Calculated properties

GeAs$_{2}$Te$_{4}$ (space group R3m, rhombohedral), R3m order with 20% unlike pairs | r2SCAN+rVV10 | energy difference ΔE with respect to the R$\bar{3}$m arrangement having 40% dissimilar-atom pairs: -7.784 meV atom⁻¹